Simulation summary

ZrPd4Zn2Ga (space group P4/mmm) was studied in r²SCAN, where its energy above hull equals 86 meV/atom, its cohesive energy equals 4.10 eV/atom, its states at Fermi level equals 0.45 per eV per atom, its unenhanced Sommerfeld coefficient equals 8.48 mJ/(mol K²) and its density equals 9.76 g/cm³.
SrTa2Nb2O6 (space group #123) was studied in r²SCAN, where its energy above hull equals 37 meV/atom, its cohesive energy equals 6.99 eV/atom, its states at Fermi level equals 0.17 per eV per atom, its unenhanced Sommerfeld coefficient equals 4.5 mJ/(mol K²), its density equals 8.68 g/cm³ and its formation energy with spin-orbit coupling equals -2.659 eV/atom.
Zr6CoZn (space group I4/mmm) was studied in r²SCAN, where its energy above hull equals 43 meV/atom, its cohesive energy equals 5.16 eV/atom, its states at Fermi level equals 0.81 per eV per atom, its unenhanced Sommerfeld coefficient equals 15.28 mJ/(mol K²) and its density equals 6.82 g/cm³.
Within r²SCAN, MgPt2In3 (space group #26) is found to have an energy above hull of 78 meV/atom, a cohesive energy of 3.95 eV/atom, a states at Fermi level of 0.25 per eV per atom, an unenhanced Sommerfeld coefficient of 3.54 mJ/(mol K²), a density of 10.55 g/cm³ and a formation energy with spin-orbit coupling of -0.551 eV/atom.
B19 MoIr was studied in r²SCAN, where its energy above hull equals 0.0 meV/atom, its cohesive energy equals 6.72 eV/atom, its states at Fermi level equals 0.65 per eV per atom, its unenhanced Sommerfeld coefficient equals 3.04 mJ/(mol K²), its density equals 16.24 g/cm³ and its formation energy with spin-orbit coupling equals -0.341 eV/atom.
Within r2SCAN+rVV10, Sr2N (space group #164) is found to have an energy above hull of 0.0 meV/atom, a cohesive energy of 3.62 eV/atom, a states at Fermi level of 0.28 per eV per atom, an unenhanced Sommerfeld coefficient of 1.98 mJ/(mol K²) and a density of 3.57 g/cm³. Measurements on Sr2N (R-3m) find a density of 3.547 g/cm³ (X-ray).
Within r²SCAN, BaIr3Si2 (space group P6/mmm) is found to have an energy above hull of 73 meV/atom, a cohesive energy of 6.18 eV/atom, a states at Fermi level of 0.29 per eV per atom, an unenhanced Sommerfeld coefficient of 4.08 mJ/(mol K²), a density of 12.2 g/cm³ and a formation energy with spin-orbit coupling of -0.701 eV/atom.
Within r²SCAN, Pt5Cu4Al (space group #123) is found to have an energy above hull of 48 meV/atom, a cohesive energy of 5.13 eV/atom, a states at Fermi level of 0.46 per eV per atom, an unenhanced Sommerfeld coefficient of 10.9 mJ/(mol K²), a density of 15.44 g/cm³ and a formation energy with spin-orbit coupling of -0.351 eV/atom.
Within r2SCAN+rVV10, VSe2 (space group #166) is found to have an energy above hull of 17 meV/atom, a cohesive energy of 4.29 eV/atom, a states at Fermi level of 0.44 per eV per atom, an unenhanced Sommerfeld coefficient of 3.12 mJ/(mol K²) and a density of 5.51 g/cm³.
Th2Au3Zn (space group Imm2) was studied in r²SCAN, where its energy above hull equals 0.0 meV/atom, its cohesive energy equals 4.64 eV/atom, its states at Fermi level equals 0.57 per eV per atom, its unenhanced Sommerfeld coefficient equals 8.10 mJ/(mol K²), its density equals 13.9 g/cm³ and its formation energy with spin-orbit coupling equals -0.738 eV/atom.
La4MgZn2 (space group R-3m) was studied in r²SCAN, where its energy above hull equals 76 meV/atom, its cohesive energy equals 3.07 eV/atom, its states at Fermi level equals 1.02 per eV per atom, its unenhanced Sommerfeld coefficient equals 16.87 mJ/(mol K²) and its density equals 5.69 g/cm³.
Within r²SCAN, ZrAuGa2 (space group #123) is found to have an energy above hull of 1 meV/atom, a cohesive energy of 4.25 eV/atom, a states at Fermi level of 0.33 per eV per atom, an unenhanced Sommerfeld coefficient of 3.12 mJ/(mol K²), a density of 10.17 g/cm³ and a formation energy with spin-orbit coupling of -0.567 eV/atom.
Within r²SCAN, V4ZnC2Sb (space group #187) is found to have an energy above hull of 123 meV/atom, a cohesive energy of 5.08 eV/atom, a states at Fermi level of 0.47 per eV per atom, an unenhanced Sommerfeld coefficient of 8.88 mJ/(mol K²), a density of 6.74 g/cm³ and a formation energy with spin-orbit coupling of -0.338 eV/atom.
Within r²SCAN, Sr3MgPt3 (space group #63) is found to have an energy above hull of 1 meV/atom, a cohesive energy of 4.30 eV/atom, a states at Fermi level of 0.40 per eV per atom, an unenhanced Sommerfeld coefficient of 6.58 mJ/(mol K²), a density of 8.15 g/cm³ and a formation energy with spin-orbit coupling of -0.818 eV/atom.
Within r²SCAN, CrCo2Ir (space group Amm2) is found to have an energy above hull of 100 meV/atom, a cohesive energy of 5.04 eV/atom, a states at Fermi level of 0.63 per eV per atom, an unenhanced Sommerfeld coefficient of 5.92 mJ/(mol K²), a density of 12.22 g/cm³ and a formation energy with spin-orbit coupling of -0.027 eV/atom.
Hf2ZrPd4Si4 (space group #71) was studied in r²SCAN, where its energy above hull equals 11 meV/atom, its cohesive energy equals 5.76 eV/atom, its states at Fermi level equals 0.16 per eV per atom, its unenhanced Sommerfeld coefficient equals 4.1 mJ/(mol K²), its density equals 9.34 g/cm³ and its formation energy with spin-orbit coupling equals -0.899 eV/atom.
Within r²SCAN, Sr2MgAu4Zn3 (space group #115) is found to have an energy above hull of 21 meV/atom, a cohesive energy of 2.92 eV/atom, a states at Fermi level of 0.40 per eV per atom, an unenhanced Sommerfeld coefficient of 9.5 mJ/(mol K²), a density of 9.00 g/cm³ and a formation energy with spin-orbit coupling of -0.586 eV/atom.
CrNiPt14 (space group #123) was studied in r²SCAN, where its energy above hull equals 10 meV/atom, its cohesive energy equals 5.59 eV/atom, its states at Fermi level equals 1.35 per eV per atom, its unenhanced Sommerfeld coefficient equals 50.7 mJ/(mol K²), its density equals 19.76 g/cm³ and its formation energy with spin-orbit coupling equals -0.103 eV/atom.
TmHg (space group #221) was studied in r²SCAN (remark: 4f levels left out), where its energy above hull equals 0.0 meV/atom, its states at Fermi level equals 0.57 per eV per atom, its unenhanced Sommerfeld coefficient equals 2.68 mJ/(mol K²), its density equals 12.74 g/cm³ and its formation energy with spin-orbit coupling equals -0.610 eV/atom.
Within r²SCAN, YPdCuGa2 (space group #119) is found to have an energy above hull of 52 meV/atom, a cohesive energy of 4.19 eV/atom, a states at Fermi level of 0.56 per eV per atom, an unenhanced Sommerfeld coefficient of 6.60 mJ/(mol K²) and a density of 7.49 g/cm³.
Within r²SCAN, La2Rh4Sb3Te (space group P-4m2) is found to have an energy above hull of 83 meV/atom, a cohesive energy of 4.87 eV/atom, a states at Fermi level of 0.66 per eV per atom, an unenhanced Sommerfeld coefficient of 15.6 mJ/(mol K²), a density of 8.93 g/cm³ and a formation energy with spin-orbit coupling of -0.910 eV/atom.
Within r²SCAN, Ca2Au5Si (space group #107) is found to have an energy above hull of 104 meV/atom, a cohesive energy of 3.78 eV/atom, a states at Fermi level of 0.28 per eV per atom, an unenhanced Sommerfeld coefficient of 5.28 mJ/(mol K²), a density of 9.77 g/cm³ and a formation energy with spin-orbit coupling of -0.551 eV/atom.
Within r²SCAN, Mg2CuGa (space group Cmcm) is found to have an energy above hull of 54 meV/atom, a cohesive energy of 2.68 eV/atom, a states at Fermi level of 0.31 per eV per atom, an unenhanced Sommerfeld coefficient of 2.88 mJ/(mol K²) and a density of 4.39 g/cm³.
BaCa3Pt (space group #2) was studied in r2SCAN+rVV10, where its energy above hull equals 52 meV/atom, its cohesive energy equals 3.44 eV/atom, its states at Fermi level equals 0.69 per eV per atom, its unenhanced Sommerfeld coefficient equals 8.15 mJ/(mol K²), its density equals 3.73 g/cm³ and its formation energy with spin-orbit coupling equals -0.414 eV/atom.